crystal; space group; case; theory; remark; result
ZrCo2P2; P-3m1; at 3 GPa; MACE-MPA-0 (machine-learned potential); -; lowest optical phonon frequency at Γ (imaginary shown as negative) 155.4 cm^-1
NbCo2Te6; No. 12; -; r2SCAN; -; E_f -0.26 eV atom⁻¹
Fe5Hf2GeB2; No. 127; -; r2SCAN; -; "shortest Fe–B bond length 2.13 Å; shortest Hf–B bond length 2.48 Å; shortest Fe–Ge bond length 2.53 Å"
Y2CaTe3; No. 164; -; HSE06; -; computed VBM–CBM gap 0.00 eV
Zn4Ni4Y3; No. 71; -; r2SCAN; -; "CIELAB lightness L* 84; a* coordinate in CIELAB color space -1; b* value 2; C*ab 3"
TiHfAmSrO6; No. 216; -; r2SCAN+U; -; computed VBM–CBM gap 0.00 eV
BaMgIn2; R-3m; -; r2SCAN; -; "mean Ba Bader volume 32.2 Å3; mean Mg Bader volume 10.2 Å3; mean In Bader volume 44.6 Å3"
Al3FeZn2O8; No. 166; temperature: 300 K; r2SCAN+U; -; "κL,a 24 W/mK; lattice thermal conductivity along the b axis 24 W/mK; κ_lat (c axis) 27 W/mK"
Tm2Co3Ga9; Cmcm; -; r2SCAN; -; "Fermi-level DOS projected onto Tm 5d orbitals (per eV per Tm atom) 0.45; Fermi-level DOS projected onto Co 3d orbitals (per eV per Co atom) 0.70; Fermi-level DOS projected onto Ga 4s orbitals (per eV per Ga atom) 0.023; Fermi-level DOS projected onto Ga 4p orbitals (per eV per Ga atom) 0.16"
BaF2(110) (fluorite type) with an Y(0001) overlayer; -; -; r2SCAN+rVV10; this method failed a lab check: a work of adhesion's change between two substrates; "work of separation 0.78 J/m2; adhesion work (no more than twice the surface energy of the metal) 0.78 J/m2; contact angle θ 111 deg"
Yb2O2S; P-3m1; at 6 GPa; DD-PBE0; 4f levels left out; computed minimum direct band gap 4.624 eV
ScAs on Ge(111); -; -; r2SCAN; -; specific interface energy γi 0.37 J/m2
TmSr2SbO6; No. 14; -; r2SCAN; -; "conduction-band density-of-states effective mass 0.42 m_e; electron effective density of states (Nc) at 300 K 6.8e+18 cm⁻³; gap to the next-higher conduction band 0.31 eV"
In2Mg2LaBa; No. 164; -; r2SCAN; -; "abs(CQ) for La 14.8 MHz; highest NQR transition frequency for La 3.17 MHz; zz component of the Mg electric-field-gradient tensor in its principal axis system 1.52 ×10²¹ V/m²; η of the EFG at Mg 0.00; abs(CQ) for Mg 7.29 MHz; highest NQR transition frequency for Mg 2.19 MHz"
Al4Cu3Ru; No. 65; -; MACE-MPA-0 (machine-learned potential); -; lowest optical phonon frequency at Γ (imaginary shown as negative) 100.5 cm^-1
BeZn3Se4; No. 121; hole transport; HSE06 with spin–orbit coupling; -; "(PF/τ)_max (300 K) 7.0 ×10¹⁰ W/(m K² s); (PF/τ)_max (600 K) 25 ×10¹⁰ W/(m K² s); (PF/τ)_max (900 K) 51 ×10¹⁰ W/(m K² s)"